DFT results

r²SCAN run on Y4Ge2N [I4/mmm, No. 139] finished: hull distance = 100 meV atom⁻¹, cohesive energy = 5.30 eV/atom, density of states at the Fermi level = 0.70 per eV per atom, unrenormalized Sommerfeld coefficient γ0 = 11.55 mJ/(mol K²), mass per unit volume = 5.35 g/cm^3
r2SCAN+U run on MnTeO4 [Cmmm, No. 65] finished: hull distance = 62 meV atom⁻¹, density of states at the Fermi level = 0.15 per eV per atom, unrenormalized Sommerfeld coefficient γ0 = 2.04 mJ/(mol K²), mass per unit volume = 5.72 g/cm^3, SOC-corrected formation energy = -1.464 eV/atom